{"formula": "Sc3Ag3Ge2Si", "sg": "P-62m, #189", "xc": "r²SCAN", "sunlight absorbed by an opaque piece [%]": 49, "daylight through a 10 nm film [%]": 23, "width of hyperbolic range [eV]": 0.00, "mean interband ε2 from 800 to 2500 nm": 24}
{"formula": "Ba2AuSi3", "sg": "Fmmm", "xc": "r²SCAN", "sunlight absorbed by an opaque piece [%]": 58, "daylight through a 10 nm film [%]": 32, "width of hyperbolic range [eV]": 0.00, "mean interband ε2 from 800 to 2500 nm": 16}
{"formula": "TaP", "sg": "I41md", "xc": "r²SCAN", "sunlight absorbed by an opaque piece [%]": 50, "daylight through a 10 nm film [%]": 24, "width of hyperbolic range [eV]": 0.00, "mean interband ε2 from 800 to 2500 nm": 28}
{"formula": "SrAuSi", "sg": "P2_13, #198", "xc": "r²SCAN", "sunlight absorbed by an opaque piece [%]": 50, "daylight through a 10 nm film [%]": 34, "mean interband ε2 from 800 to 2500 nm": 31}
{"formula": "Ca4AgAuN2", "sg": "Amm2", "xc": "r²SCAN", "sunlight absorbed by an opaque piece [%]": 55, "daylight through a 10 nm film [%]": 34, "width of hyperbolic range [eV]": 0.56, "mean interband ε2 from 800 to 2500 nm": 7.5}
{"formula": "Sr8PtN4", "sg": "R-3m, #166", "xc": "r2SCAN+rVV10", "sunlight absorbed by an opaque piece [%]": 72, "daylight through a 10 nm film [%]": 57, "width of hyperbolic range [eV]": 0.00, "mean interband ε2 from 800 to 2500 nm": 6.1}
{"formula": "Na2CaZnBi2", "sg": "Pmc2_1, #26", "xc": "r2SCAN+rVV10", "sunlight absorbed by an opaque piece [%]": 59, "daylight through a 10 nm film [%]": 25, "width of hyperbolic range [eV]": 0.00, "mean interband ε2 from 800 to 2500 nm": 3.3}
{"formula": "WC-type niobium nitride", "sg": "P-6m2, #187", "xc": "r²SCAN", "sunlight absorbed by an opaque piece [%]": 57, "daylight through a 10 nm film [%]": 28, "width of hyperbolic range [eV]": 0.00, "mean interband ε2 from 800 to 2500 nm": 7.3}
{"formula": "ScCuSi", "sg": "P2_1/m, #11", "xc": "r²SCAN", "sunlight absorbed by an opaque piece [%]": 49, "daylight through a 10 nm film [%]": 20, "width of hyperbolic range [eV]": 0.00, "mean interband ε2 from 800 to 2500 nm": 25}
{"formula": "Li2AgBi", "sg": "F-43m, #216", "xc": "r²SCAN", "sunlight absorbed by an opaque piece [%]": 55, "daylight through a 10 nm film [%]": 35, "mean interband ε2 from 800 to 2500 nm": 18}
{"formula": "RaInP", "sg": "Pnma, #62", "xc": "r2SCAN+rVV10", "sunlight absorbed by an opaque piece [%]": 61, "daylight through a 10 nm film [%]": 30, "width of hyperbolic range [eV]": 0.00, "mean interband ε2 from 800 to 2500 nm": 7.1}
{"formula": "K3Mn2O8", "sg": "R-3m", "xc": "r2SCAN+U", "sunlight absorbed by an opaque piece [%]": 84, "daylight through a 10 nm film [%]": 71, "mean interband ε2 from 800 to 2500 nm": 0.17}
{"formula": "zirconium monochloride", "sg": "R-3m, #166", "xc": "r2SCAN+rVV10", "sunlight absorbed by an opaque piece [%]": 65, "daylight through a 10 nm film [%]": 43, "width of hyperbolic range [eV]": 0.00, "mean interband ε2 from 800 to 2500 nm": 6.4}
{"formula": "Sr2CaGeO", "sg": "P4/mmm", "xc": "r²SCAN", "sunlight absorbed by an opaque piece [%]": 64, "daylight through a 10 nm film [%]": 41, "width of hyperbolic range [eV]": 0.00, "mean interband ε2 from 800 to 2500 nm": 7.4}